{"formula": "CoPtSi", "sg": "F4̄3m", "xc": "GGA-PBEsol", "volume of the conventional unit cell [Å³]": 170.4, "number of atoms in the cell": 12}
{"formula": "ScYB₂N₄", "sg": "Cm", "xc": "LDA", "unit cell volume (16 atoms) [Å³]": 184.7}